Simulation summary

Compound	Symmetry	Theory	Result
InAuAg₂	I4/mmm	r2SCAN	field gradient's asymmetry (Ag) 0.23; field gradient Vzz (In) 1.23 ×10²¹ V/m²; field gradient's asymmetry (In) 0.17; quadrupole coupling size (In) 22.9 MHz; highest NQR line (In) 3.81 MHz
Cr₂InSe₄	Fd3̄m	r2SCAN	field gradient's asymmetry (Se) 0.00
ZnPt₆Hf	P4/mmm	r2SCAN	field gradient's asymmetry (Hf) 0.00; field gradient Vzz (Zn) 0.60 ×10²¹ V/m²; field gradient's asymmetry (Zn) 0.00
Pa₄Na₃RbS₁₂	Im3̄	r2SCAN+rVV10	field gradient's asymmetry (Pa) 0.00; field gradient Vzz (S) 0.44 ×10²¹ V/m²; field gradient's asymmetry (S) 0.41; quadrupole coupling size (S) 0.732 MHz; highest NQR line (S) 0.376 MHz
Ba6RhO2	C2/m	r2SCAN+rVV10	field gradient's asymmetry (Rh) 0.81; field gradient's asymmetry (O) 0.18
LaCuAuSi2	I-4m2	r2SCAN	field gradient's asymmetry (La) 0.00; field gradient Vzz (Cu) -1.48 ×10²¹ V/m²; field gradient's asymmetry (Cu) 0.00
LaCu3Pd4O12	Im-3	r2SCAN+U	field gradient's asymmetry (O) 0.83; quadrupole coupling size (O) 8.62 MHz; highest NQR line (O) 2.34 MHz
Cu₂KRb₂Cl₇	I4/mmm	r2SCAN+U+rVV10	field gradient's asymmetry (Cu) 0.00; quadrupole coupling size (Cu) 50.3 MHz; highest NQR line (Cu) 25.2 MHz
RhBa₆P	R3̄	r2SCAN	field gradient's asymmetry (Ba) 0.26; field gradient's asymmetry (Rh) 0.00
Li4CaYb2As2P2	Immm	r2SCAN	field gradient's asymmetry (As) 0.40; quadrupole coupling size (As) 38.7 MHz; highest NQR line (As) 19.8 MHz; field gradient Vzz (P) 11.0 ×10²¹ V/m²; field gradient's asymmetry (P) 0.11
HfZrAu2Ge4	P4mm	r2SCAN	field gradient's asymmetry (Hf) 0.00; field gradient Vzz (Zr) 0.44 ×10²¹ V/m²; field gradient's asymmetry (Zr) 0.00
In₂Pt₉Ta	P4/mmm	r2SCAN	field gradient's asymmetry (Ta) 0.00; field gradient Vzz (In) 1.47 ×10²¹ V/m²; field gradient's asymmetry (In) 0.00